Simulation summary

Th3As4 [I-43d]
functional: r2SCAN+rVV10 shifted to the HSE06 gap
direct optical absorption coefficient α at λ = 589 nm: 34 per μm
ideal solar conversion efficiency of a 0.5 micron thick PV cell without phonon-assisted absorption: 15.9 %

dysprosium gold antimonide Dy3Au3Sb4 [I-43d]
functional: r2SCAN shifted to the HSE06 gap
direct optical absorption coefficient α at λ = 589 nm: 78 per μm
ideal solar conversion efficiency of a 0.5 micron thick PV cell without phonon-assisted absorption: 23.1 %